DFT results

compound; symmetry; functional; remark; result
Ca3CuSn3; C2/m; r²SCAN; -; ρλ product along the least favorable axis 77.7 ×10⁻¹⁶ Ω m²
La2Y2Pt3; I213; r²SCAN; elastically unstable; density 9.69 g/cm^3